| Crystal | Symmetry | Functional | Result |
|---|---|---|---|
| Na₆BaO₄ | P4₂/nmc | r²SCAN | quadrupole coupling size (O) 1.88 MHz; highest NQR line (O) 0.548 MHz |
| KVO₂(IO₃)₂·H₂O | P2₁2₁2₁ | r²SCAN | quadrupole coupling size (V) 8.55 MHz; highest NQR line (V) 1.73 MHz |
| MoPt₂GeSi₂ | Pmc2₁ | r²SCAN | quadrupole coupling size (Ge) 42.7 MHz; highest NQR line (Ge) 6.90 MHz |
| TiMnFe | Imma | r²SCAN | quadrupole coupling size (Mn) 34.5 MHz; highest NQR line (Mn) 10.3 MHz; field gradient Vzz (Fe) -5.30 ×10²¹ V/m²; field gradient's asymmetry (Fe) 0.16 |
| MgZnSnO₄ | Imma | r²SCAN | quadrupole coupling size (Zn) 6.97 MHz; highest NQR line (Zn) 1.91 MHz; field gradient Vzz (Sn) -10.1 ×10²¹ V/m²; field gradient's asymmetry (Sn) 0.57 |
| RbNaTlF₃ | P2₁/m | r²SCAN | quadrupole coupling size (Na) 3.30 MHz; highest NQR line (Na) 1.89 MHz; field gradient Vzz (Tl) -14.8 ×10²¹ V/m²; field gradient's asymmetry (Tl) 0.62 |
| ordered NaMg₀.₅Zn₀.₅Bi | Ibam | r²SCAN+rVV10 | quadrupole coupling size (Mg) 1.50 MHz; highest NQR line (Mg) 0.451 MHz; field gradient Vzz (Zn) 1.34 ×10²¹ V/m²; field gradient's asymmetry (Zn) 0.42; quadrupole coupling size (Zn) 3.95 MHz; highest NQR line (Zn) 1.15 MHz |
| Ra2SrRuO6 | Fm-3m | r²SCAN | quadrupole coupling size (O) 2.11 MHz; highest NQR line (O) 0.600 MHz |
| Na2CuCoF6 | P21/c | r²SCAN+U | quadrupole coupling size (Cu) 122 MHz; highest NQR line (Cu) 68.7 MHz; field gradient Vzz (Co) 9.39 ×10²¹ V/m²; field gradient's asymmetry (Co) 0.48; quadrupole coupling size (Co) 95.4 MHz; highest NQR line (Co) 20.0 MHz |
| ZrAgGaAl | Pmmm | r²SCAN | quadrupole coupling size (Al) 10.1 MHz; highest NQR line (Al) 2.96 MHz |
| bismuth scandate (BiScO₃) | R3̄ | r²SCAN | quadrupole coupling size (Sc) 4.93 MHz; highest NQR line (Sc) 1.06 MHz; field gradient Vzz (O) -3.31 ×10²¹ V/m²; field gradient's asymmetry (O) 0.94; quadrupole coupling size (O) 2.05 MHz; highest NQR line (O) 0.548 MHz |
| CaPd₂In | P6₃/mmc | r²SCAN | quadrupole coupling size (Pd) 14.5 MHz; highest NQR line (Pd) 4.34 MHz; field gradient Vzz (In) 17.8 ×10²¹ V/m²; field gradient's asymmetry (In) 0.00; quadrupole coupling size (In) 333 MHz; highest NQR line (In) 55.5 MHz |
| CaPd4GaSn2 | R-3m | r²SCAN | quadrupole coupling size (Ga) 11.3 MHz; highest NQR line (Ga) 5.63 MHz; field gradient Vzz (Sn) 11.5 ×10²¹ V/m²; field gradient's asymmetry (Sn) 0.00 |
| InCrF₄ | C2/m | r²SCAN+U+rVV10 | quadrupole coupling size (Cr) 15.1 MHz; highest NQR line (Cr) 8.01 MHz |
| Co₂RuInN | P4/mmm | r²SCAN | quadrupole coupling size (Ru) 34.7 MHz; highest NQR line (Ru) 10.4 MHz; field gradient Vzz (In) 9.50 ×10²¹ V/m²; field gradient's asymmetry (In) 0.00; quadrupole coupling size (In) 177 MHz; highest NQR line (In) 29.6 MHz |
| Hf2MoB6 | P6/mmm | r²SCAN | quadrupole coupling size (Mo) 0.901 MHz; highest NQR line (Mo) 0.270 MHz; field gradient Vzz (B) -0.39 ×10²¹ V/m²; field gradient's asymmetry (B) 0.22; quadrupole coupling size (B) 0.380 MHz; highest NQR line (B) 0.192 MHz |
| Co3Ni3Pt | P63/m | r²SCAN | quadrupole coupling size (Ni) 5.18 MHz; highest NQR line (Ni) 2.61 MHz |
| BaCaLa₂Ir | P4/mmm | r²SCAN | quadrupole coupling size (Ca) 6.56 MHz; highest NQR line (Ca) 1.41 MHz |
| Ca₆NiAs₂ | P6̄2m | r²SCAN+rVV10 | quadrupole coupling size (As) 11.0 MHz; highest NQR line (As) 5.48 MHz |
| CuInHfSe3 | Cmcm | r²SCAN | quadrupole coupling size (In) 29.3 MHz; highest NQR line (In) 4.80 MHz; field gradient Vzz (Hf) 6.81 ×10²¹ V/m²; field gradient's asymmetry (Hf) 0.75; quadrupole coupling size (Hf) 555 MHz; highest NQR line (Hf) 112 MHz |
| ScNiGaN | P4/nmm | r²SCAN | quadrupole coupling size (Ni) 13.7 MHz; highest NQR line (Ni) 6.84 MHz; field gradient Vzz (Ga) -6.04 ×10²¹ V/m²; field gradient's asymmetry (Ga) 0.00; quadrupole coupling size (Ga) 25.0 MHz; highest NQR line (Ga) 12.5 MHz |
| CsZnCrTe₃ | P2₁/m | r²SCAN+rVV10 | quadrupole coupling size (Zn) 7.23 MHz; highest NQR line (Zn) 2.17 MHz; field gradient Vzz (Cr) 1.30 ×10²¹ V/m²; field gradient's asymmetry (Cr) 0.47; quadrupole coupling size (Cr) 4.72 MHz; highest NQR line (Cr) 2.45 MHz |
| K₅CuSb₂ | R3̄m | r²SCAN+rVV10 | quadrupole coupling size (Sb) 10.1 MHz; highest NQR line (Sb) 3.03 MHz |
| MnZn₂ | P6/mmm | r²SCAN | quadrupole coupling size (Zn) 14.9 MHz; highest NQR line (Zn) 4.45 MHz |
| Mg₂PdAu | P4/mmm | r²SCAN | quadrupole coupling size (Pd) 22.9 MHz; highest NQR line (Pd) 6.88 MHz |
| K2ThBr6 | P21/c | r²SCAN+rVV10 | quadrupole coupling size (Th) 363 MHz; highest NQR line (Th) 103 MHz |
| MoCrB3 | Cmcm | r²SCAN | quadrupole coupling size (Cr) 8.86 MHz; highest NQR line (Cr) 4.68 MHz |
| Ra3Gd2MoO9 | P-3m1 | r²SCAN | quadrupole coupling size (Mo) 0.662 MHz; highest NQR line (Mo) 0.199 MHz |
| C10H14Cl2MnN2O2 | P-1 | r²SCAN+rVV10 | quadrupole coupling size (Mn) 38.5 MHz; highest NQR line (Mn) 10.9 MHz; field gradient Vzz (O) -14.5 ×10²¹ V/m²; field gradient's asymmetry (O) 0.69; quadrupole coupling size (O) 8.98 MHz; highest NQR line (O) 2.50 MHz |
| Mg₃Co₂Ga | Fd3̄m | r²SCAN | quadrupole coupling size (Co) 26.1 MHz; highest NQR line (Co) 5.60 MHz; field gradient Vzz (Ga) -7.68 ×10²¹ V/m²; field gradient's asymmetry (Ga) 0.00; quadrupole coupling size (Ga) 31.7 MHz; highest NQR line (Ga) 15.9 MHz |
| TaAl | P2₁/m | r²SCAN | quadrupole coupling size (Al) 5.99 MHz; highest NQR line (Al) 1.61 MHz |
| TiVCu4In2 | P4/mmm | r²SCAN | quadrupole coupling size (V) 1.40 MHz; highest NQR line (V) 0.270 MHz; field gradient Vzz (Cu) 1.23 ×10²¹ V/m²; field gradient's asymmetry (Cu) 0.50; quadrupole coupling size (Cu) 6.54 MHz; highest NQR line (Cu) 3.40 MHz |